formula & space group & system & functional & result \\
\hline
O6 Ru2 Zn1 & P321 & at 600 K & DFT-r2SCAN & frequency below which heat is carried (50%) 66 cm-1; frequency below which heat is carried (90%) 197 cm-1 \\
Ba1 S4 Tb2 & Pnma & at 600 K & r2SCAN+rVV10 & frequency below which heat is carried (50%) 43 cm-1; frequency below which heat is carried (90%) 104 cm-1 \\
Y2Ti2O7 & C2/m & at 300 K & DFT-r2SCAN & frequency below which heat is carried (50%) 63 cm-1; frequency below which heat is carried (90%) 317 cm-1 \\
Ba1 Dy2 Mn1 O5 & Pnma & at 600 K & r2SCAN+U & frequency below which heat is carried (50%) 49 cm-1; frequency below which heat is carried (90%) 192 cm-1 \\
Mn1 O3 Rb3 & P2₁/c & at 300 K & r2SCAN+U & frequency below which heat is carried (50%) 32 cm-1; frequency below which heat is carried (90%) 268 cm-1 \\
As1 B1 Ba3 O3 & P6₃/mmc & at 300 K & DFT-r2SCAN & frequency below which heat is carried (50%) 40 cm-1; frequency below which heat is carried (90%) 203 cm-1 \\
Na2PdC2 & P-3m1 & at 300 K & DFT-r2SCAN & frequency below which heat is carried (50%) 72 cm-1 \\
Ba1 Ga1 H1 Sn1 & P3m1 & at 300 K & DFT-r2SCAN & frequency below which heat is carried (50%) 60 cm-1; frequency below which heat is carried (90%) 94 cm-1 \\
MnPS3 & R-3 & at 600 K & r2SCAN+rVV10 & frequency below which heat is carried (50%) 45 cm-1; frequency below which heat is carried (90%) 105 cm-1 \\
BaAl4O7 & C2/c & at 600 K & DFT-r2SCAN & frequency below which heat is carried (50%) 62 cm-1; frequency below which heat is carried (90%) 435 cm-1 \\
D1a WNi₄ & - & at 300 K & DFT-r2SCAN & frequency below which heat is carried (50%) 99 cm-1; frequency below which heat is carried (90%) 213 cm-1 \\
HP-KB₃O₅ & - & at 300 K & DFT-r2SCAN & frequency below which heat is carried (50%) 150 cm-1; frequency below which heat is carried (90%) 565 cm-1 \\